Computed values

| Compound | Space group | Case | Functional | Result |
|---|---|---|---|---|
| Ba7Ir12B12 | R-3m | - | r2SCAN meta-GGA | electrons per atom (filled shells, Ba 5p) 6.0; band centre from the Fermi level (filled shells, Ba 5p) -13.72 eV; electrons per atom (filled shells, Ir 5d) 8.0; band centre from the Fermi level (filled shells, Ir 5d) -3.37 eV; electrons per atom (filled shells, B 2p) 2.6; band centre from the Fermi level (filled shells, B 2p) -4.15 eV |
| CsScGeBr6 | P312 | (11-20) surface, 7.0 Å film | DFT (PBEsol) | surface electron affinity 3.6 eV |